Co<sub>7</sub>Ti<sub>5</sub> [P-3m1] by MEAM (force field) → unit cell volume (Z = 1) 151.6 Å³
Pt<sub>2</sub>YZn [I4/mmm] by DFT (LDA) → unit cell volume (Z = 2) 133.1 Å³, volume per atom 16.63 Å³
CdO<sub>4</sub>Zn<sub>3</sub> [Cm] by DFT-PBE → unit cell volume 430.9 Å³, number of formula units Z 4
Fe<sub>2</sub>NiPt [I-4m2] by DFT-PBEsol → unit cell volume 97.48 Å³, number of atoms in the cell 8
Cd<sub>3</sub>Hg<sub>2</sub>S<sub>2</sub>Te<sub>3</sub> [Imm2] by Stillinger-Weber (force field) → unit cell volume 600.1 Å³, number of formula units Z 2
Zr6RhSb2 [P-62m] by DFT (r2SCAN) → unit cell volume (Z = 1) 195.9 Å³
Ba4PoTe3 [Pm-3m] by DFT-PBEsol → unit cell volume 340.1 Å³, number of atoms in the cell 8
O<sub>6</sub>PbSnTi<sub>2</sub> [P4mm] by r²SCAN+rVV10 → unit cell volume (10 atoms) 129.5 Å³